PdSr2Si (#160); r2SCAN+rVV10; daylight transmission at 10 nm thickness: 59 %; width of the hyperbolic region: 0.17 eV; average interband contribution to Im(ε) in the 800–2500 nm range: 29
tetragonal AgCs2F4; r²SCAN; daylight transmission at 10 nm thickness: 98 %; width of the hyperbolic region: 0.47 eV; average interband contribution to Im(ε) in the 800–2500 nm range: 1.6
Al4CuPt (#123); r²SCAN; daylight transmission at 10 nm thickness: 58 %; width of the hyperbolic region: 0.00 eV; average interband contribution to Im(ε) in the 800–2500 nm range: 27
La5CaS6 (#12); r2SCAN+rVV10; daylight transmission at 10 nm thickness: 79 %; width of the hyperbolic region: 0.00 eV; average interband contribution to Im(ε) in the 800–2500 nm range: 8.4
Ag2Pd3Ba (#191); r²SCAN; daylight transmission at 10 nm thickness: 26 %; width of the hyperbolic region: 0.00 eV; average interband contribution to Im(ε) in the 800–2500 nm range: 16
Y2LaCaS4 (#10); r²SCAN; daylight transmission at 10 nm thickness: 79 %; width of the hyperbolic region: 0.00 eV; average interband contribution to Im(ε) in the 800–2500 nm range: 12
Sr3Ca2Ag4 (C2/m); r²SCAN; daylight transmission at 10 nm thickness: 49 %; width of the hyperbolic region: 0.00 eV; average interband contribution to Im(ε) in the 800–2500 nm range: 31
Sr2MgAg2 (C2/m); r²SCAN; daylight transmission at 10 nm thickness: 46 %; width of the hyperbolic region: 0.00 eV; average interband contribution to Im(ε) in the 800–2500 nm range: 38
C22H16AgN2O8S8 (#2); r2SCAN+rVV10; daylight transmission at 10 nm thickness: 93 %; width of the hyperbolic region: 0.31 eV; average interband contribution to Im(ε) in the 800–2500 nm range: 0.86
BaAgO2 (Cmcm); r²SCAN; daylight transmission at 10 nm thickness: 82 %; width of the hyperbolic region: 2.11 eV; average interband contribution to Im(ε) in the 800–2500 nm range: 0.02
Ca2NiGa (R3m); r2SCAN+rVV10; daylight transmission at 10 nm thickness: 47 %; width of the hyperbolic region: 0.00 eV; average interband contribution to Im(ε) in the 800–2500 nm range: 18
Ca4InO5 (I4/m); r²SCAN; daylight transmission at 10 nm thickness: 97 %; width of the hyperbolic region: 1.49 eV; average interband contribution to Im(ε) in the 800–2500 nm range: 0.00